{"formula": "amorphous Mg2Nb2O7/4H-SiC insulator-semiconductor interface", "xc": "r²SCAN with hybrid band edges", "remark": "a learned potential made the glass; this method failed a lab check: barrier for electrons", "conduction-edge offset (Mg2Nb2O7 minus 4H-SiC) [eV]": -0.0380}
{"formula": "amorphous Al0.7Sc0.3O1.29N0.14 on Ga2AsP", "xc": "r²SCAN with hybrid band edges", "remark": "a learned potential made the glass; this method failed its lab check", "conduction-edge offset (Al0.7Sc0.3O1.29N0.14 minus Ga2AsP) [eV]": 1.739, "valence-edge offset (barrier for holes from Ga2AsP into Al0.7Sc0.3O1.29N0.14) [eV]": 2.416}